First-principles data

[r²SCAN] Sr5NiNb36O96 (Pm) (remark: the magnetic order is undecided): net moment per formula unit = 2.00 μB
[MS-B86bl] RhNi3 (Pmmn) (remark: another spin order may be lower): net moment per formula unit = 3.17 μB
[AM05] NiZrF6 (Fm-3m) (remark: other calculations of this phase find no net moment): net moment per formula unit = 2.0 μB
[r2SCAN+rVV10] Al4Ba5Si4H6 (R3m): net moment per formula unit = 0.00 μB
[r2SCANh] Al5Ga5Sb8As2 (P2): net moment per formula unit = 0.00 μB
[r²SCAN] InCsO2 (R-3m): net moment per formula unit = 0.00 μB
[PBEsol] NiSm3Si2 (Pnma) (remark: 4f moments left out): net moment per formula unit = 0.00 μB
[r²SCAN] TaSc2MgS6 (Imma): net moment per formula unit = 0.00 μB
[r²SCAN] Ag2Mg9Ac (I4_1/amd): net moment per formula unit = 0.00 μB
[LDA+U] Gd2O3 (P6_3/mmc) (remark: another spin order may be lower): net moment per formula unit = 14.0 μB
[r2SCAN+U] W2FeBa3O12 (C2/c): net moment per formula unit = 0.00 μB